RbKAu4As2 [I-4, #82] by r2SCAN + SOC => valence spin splitting 5 meV, valence spin splitting coefficient α 0.33 eV Å, conduction spin splitting 59 meV
NaNb3O8 (sodium triniobate) [Pmmn, #59] by r2SCAN + SOC => valence spin splitting 0.00 meV, valence spin splitting coefficient α 0.00 eV Å, conduction spin splitting 0.00 meV, conduction spin splitting coefficient α 0.00 eV Å